* boron carbide (B<sub>4</sub>C) in Cm: vdW-DF3-opt2 formation energy per atom -0.12 eV/atom; vs experimental value: B4C (R-3m): formation enthalpy = -71.58 kJ/mol (298 K)
* Ti2Rh in I4/mmm: r²SCAN formation energy per atom -0.67 eV/atom
* Ba<sub>2</sub>Cu<sub>3</sub>NaS<sub>5</sub> in C2/m: revTPSS formation energy per atom -1.04 eV/atom
* Be<sub>2</sub>Li<sub>2</sub>Pd<sub>3</sub> in I4/mmm: r²SCAN formation energy per atom -0.49 eV/atom
* AlAs<sub>2</sub>LiZn in P-4m2: HSE06 formation energy per atom -0.56 eV/atom
* CrRu<sub>6</sub>Sc<sub>5</sub> in Immm: r²SCAN formation energy per atom -0.45 eV/atom
* Ca<sub>2</sub>GeS<sub>4</sub>Sn in P2/m: RPA@r²SCAN formation energy per atom -1.34 eV/atom
* Ca<sub>5</sub>Zn<sub>4</sub> in P2<sub>1</sub>/c: r²SCAN formation energy per atom -0.20 eV/atom
* HITeZr in R3m: LDA formation energy per atom -1.08 eV/atom
* AgFe<sub>2</sub>In<sub>3</sub> in P4/mmm: LDA (remark: doubtful: it includes the strain energy of another functional's geometry) formation energy per atom 0.21 eV/atom
* F<sub>6</sub>Hg<sub>3</sub>S<sub>2</sub>Si in P-3m1: r²SCAN+rVV10 formation energy per atom -1.99 eV/atom
* Nd2MgSnO6 in P21/c: r²SCAN formation energy per atom -3.04 eV/atom
* Co<sub>2</sub>SiSr in R-3m: r²SCAN formation energy per atom -0.28 eV/atom
* C<sub>2</sub>Mo<sub>3</sub>Re in P-6m2: r²SCAN formation energy per atom 0.02 eV/atom
* GaInN<sub>4</sub>Sc<sub>2</sub> in C2/m: vdW-DF3-opt2 formation energy per atom -1.03 eV/atom
* Cd<sub>3</sub>Cl<sub>3</sub>P in Pm: r²SCAN formation energy per atom -0.91 eV/atom